DFT results

orthorhombic Be$_3$AlPSe$_3$ (space group Pmc2$_1$) by HSE → computed direct band gap 3.55 eV, computed band gap including spin-orbit coupling 3.41 eV, ρ 3.72 g cm⁻³, formation energy with respect to competing phases 40 meV/atom
ZrNiIrAl (space group F-43m) by r²SCAN → computed direct band gap 0.38 eV, computed band gap including spin-orbit coupling 0.12 eV
rhombohedral Ce$_3$AmO$_8$ (space group R$\bar{3}$m) by HSE → computed direct band gap 1.97 eV
francisite-type BiCu$_3$O$_2$(SeO$_3$)$_2$Br by HSE → computed direct band gap 3.08 eV, computed band gap including spin-orbit coupling 2.89 eV
PuHICl (space group R3m) by r2SCAN+rVV10 → computed direct band gap 0.60 eV, computed band gap including spin-orbit coupling 0.48 eV
Fe2(C2O4)(HPO4)2·2H2O (space group P-1) by HSE → computed direct band gap 4.18 eV
VP2O7 (space group P21) by GW (G₀W₀@r2SCAN) → computed direct band gap 2.04 eV, computed band gap including spin-orbit coupling 2.04 eV, magnitude of the valence-band-edge exchange splitting 1.99 eV, magnitude of the conduction-band-edge exchange splitting 0.72 eV, quasiparticle renormalization factor Z at the VBM 0.67, quasiparticle renormalization factor Z at the CBM 0.67
orthorhombic KSb$_3$O$_4$Cl$_2$ (space group Amm2) by HSE → computed direct band gap 3.23 eV, computed band gap including spin-orbit coupling 2.93 eV, computed E$_g$^dir (with SOC) 3.19 eV
trigonal Cs$_2$NpF$_6$ (space group P$\bar{3}$m1) by HSE → computed direct band gap 4.16 eV
C13H32Br2N2O2 (space group P1) by HSE → computed direct band gap 6.19 eV, computed band gap including spin-orbit coupling 6.03 eV, computed E$_g$^dir (with SOC) 6.06 eV
monoclinic CuAmS$_2$ (space group P2$_1$/c) by HSE → computed direct band gap 0.70 eV
hexagonal LiGd$_3$SiS$_7$ (space group P6$_3$) by HSE → computed direct band gap 3.00 eV
tetragonal MgAlON (space group I4$_1$md) by r2SCANh → computed direct band gap 5.81 eV, ρ 3.82 g cm⁻³
orthorhombic ordered Ba$_{0.8}$Sr$_{0.2}$S (space group Immm) by GW (G₀W₀@r2SCAN) → computed direct band gap 4.03 eV, quasiparticle renormalization factor Z at the VBM 0.77, quasiparticle renormalization factor Z at the CBM 0.82, computed band gap including spin-orbit coupling 3.87 eV, computed E$_g$^dir (with SOC) 4.01 eV
triclinic Ge(IO$_3$)$_4$ (space group P$\bar{1}$) by HSE → computed direct band gap 4.54 eV, computed band gap including spin-orbit coupling 4.24 eV, computed E$_g$^dir (with SOC) 4.48 eV
Ag4ZnF6 (space group P4/mnc) by HSE → computed direct band gap 2.52 eV, computed band gap including spin-orbit coupling 2.45 eV
monoclinic Bi$_2$Te$_3$ (space group C2/m) by HSE → computed direct band gap 1.14 eV, computed band gap including spin-orbit coupling 0.27 eV, computed E$_g$^dir (with SOC) 0.30 eV [lab value: Bi2Te3 (R-3m): smallest direct gap = 0.18 eV; Bi2Te3 (rhombohedral, R-3m): band gap = 0.14 eV]
monoclinic Pb(NH$_3$)$_2$Br$_2$ (space group C2/m) by HSE → computed direct band gap 4.24 eV, computed band gap including spin-orbit coupling 3.55 eV, computed E$_g$^dir (with SOC) 3.79 eV
triclinic C$_{13}$H$_{13}$BrO$_4$S (space group P$\bar{1}$) by HSE → computed direct band gap 4.48 eV, computed band gap including spin-orbit coupling 4.39 eV
triclinic C$_{10}$H$_{10}$N$_4$O$_2$ (space group P$\bar{1}$) by r2SCAN+rVV10 → computed direct band gap 2.52 eV
LBO (LiB3O5) (space group Pna21), on the r2SCAN structure by PBE0 → computed direct band gap 9.11 eV [lab value: band gap = 7.75 eV (298 K, direct)]
monoclinic Tl$_3$HoSc$_2$Te$_6$ (space group C2/m) by HSE (remark: 4f levels left out) → computed direct band gap 1.17 eV
Tl2PaBr4F2 (space group C2/m) by r2SCAN+rVV10 → computed direct band gap 1.15 eV, computed band gap including spin-orbit coupling 0.84 eV
rhombohedral Bi$_3$ScO$_6$ (space group R$\bar{3}$) by HSE → computed direct band gap 3.07 eV